Calculated properties

Crystal & Symmetry & Method & Conventional cell volume [Å³] & Number of atoms in the cell & Volume per atom [Å³] \\
\hline
CsRb$_2$At$_3$ & P$\bar{3}$m1 & hybrid DFT (HSE06) & 348.4 & 6 & 58.07 \\